DFT results

Within r2SCAN+rVV10, C10H14N8O5 (Pmmn) is found to have an electron effective mass along c of 2.2 m_0, an a-axis electron effective mass of 15 m_0 and an electron effective mass along the b axis of 20 m_0.